Computed values

MnFe(PO4)2 (Pmn21); r²SCAN+U; vibrational entropy S_vib at T = 50 K 8 J/(mol K); vibrational entropy S_vib at T = 100 K 40 J/(mol K); vibrational entropy S_vib at T = 200 K 115 J/(mol K); vibrational entropy S_vib at T = 298 K 184 J/(mol K); vibrational entropy S_vib at T = 600 K 343 J/(mol K); vibrational entropy S_vib at T = 1000 K 482 J/(mol K)
monoclinic Zr2IrGe (P21/m); DFT-r2SCAN; energy above the ground-state hull 23 meV atom⁻¹; E_coh 6.52 eV/atom; electronic DOS g(E_F) 0.82 per eV per atom; band-structure Sommerfeld coefficient γ_band 7.72 mJ/(mol K²); density 9.67 g/cm^3; formation energy with SOC -0.928 eV/atom